{"formula": "MnFe2Pt2Pd5", "sg": "P4mm", "xc": "DFT-PBEsol", "max. atomic spin moment ms [Bohr magnetons]": 3.705}
{"formula": "BaMn(AsO4)2", "sg": "C2/m", "xc": "r2SCAN+U", "elastic stiffness C46 [GPa]": -11.0}
{"formula": "glassy AlSiKOx (Al:Si:K = 51:39:10)", "xc": "r2SCAN+rVV10", "remark": "a learned potential made the glass", "ε∞": 2.37, "static dielectric constant κ": 6.26}
{"formula": "NbAg₃Se₂S₂", "sg": "Cmm2, orthorhombic", "case": "Pm incorporated on the Ag sublattice, site 4c at 0.25 0.25 0.5", "xc": "r2SCAN+rVV10 with HSE06 band edges", "remark": "further charges may be stable", "number of unpaired non-4f electrons (q = +2)": 0.00, "number of unpaired non-4f electrons (q = +1)": 1, "number of unpaired non-4f electrons (q = 0)": 2}